Compound; Symmetry; Case; Method; Remark; Result
Ga2Zn3Ca; No. 12; -; r²SCAN; -; ρλ product along the least favorable axis 30.3 ×10⁻¹⁶ Ω m²
CuPt4Ca2Ge3; No. 115; -; r²SCAN; -; "bandwidth of hyperbolic dispersion 0.00 eV; average interband ε₂ between 800 and 2500 nm 33"
MoCr3; Cmcm; (001) surface, no spin; LDA; -; work function Φ 5.0 eV
MgNH; No. 175; Zn-on-Mg substitution, site 6k at 0.13 0.72 0.5; r²SCAN with HSE06 band edges; -; "number of unpaired electrons in the +1 charge state 1; number of unpaired electrons in the 0 charge state 0.00"
Al6O; No. 166; on the lattice of Ga6O; r²SCAN; without LO-TO splitting; highest phonon wavenumber at q = 0 (without LO–TO splitting) 698 cm-1
Bi2Au4CaBa; No. 166; -; r²SCAN+rVV10; -; "wavelength of the reflectance dip 460 nm; dip reflectance 44 %"
scheelite-type WBaO4; -; Nb-on-W substitution; DD-RSH-CAM; -; "(2+/+) defect level above the top of the valence band 2.11 eV; (2+/+) defect level below the bottom of the conduction band 6.15 eV; (+/0) defect level above the top of the valence band 2.79 eV; donor ionization energy (+/0) 5.47 eV; acceptor ionization energy (0/-) 3.06 eV; (0/-) defect level below the bottom of the conduction band 5.21 eV"
MgBi2O5; No. 14; -; r²SCAN; -; average electron effective mass 1.80 m₀
L21 AlCu2Sc; -; (111)-oriented surface; r²SCAN; -; surface energy 1.7 J/m²
ScNiGa2; Cmcm; -; r²SCAN; -; "ħω_p,a 4.9 eV; ωp (E ∥ b) 4.0 eV; plasma frequency ωp along c 3.4 eV"
delta-Y2S3; -; neutral S monovacancy, site 2e at 0.55 0.25 0.58, S-rich; r²SCAN; -; unrelaxed E_form 4.60 eV
Cd5Hg3S8; P3m1; -1.6% biaxial strain in the (11-20) plane; HSE06; -; theoretical minimum direct band gap 1.231 eV
TiZr; No. 187; 3 + 3 superlattice; HSE06; -; theoretical bandgap 0.0 eV
V3Mg2O8; No. 186; on the lattice of Mg2Mo3O8; r²SCAN; doubtful: the cells may differ in a second way, such as a distortion that only some of them made, so their differences needn't come from the stated change; "⟨dNN⟩ 1.950 Å; mean distance between the vanadium site and the 6 closest atoms 1.956 Å"
Ca3Mg7Pt4; C2/m; -; r²SCAN; -; formation energy per atom -0.7 eV/atom
Mn6V2Nb; No. 69; -; r²SCAN; -; magnetic moment 0.0 μB per atom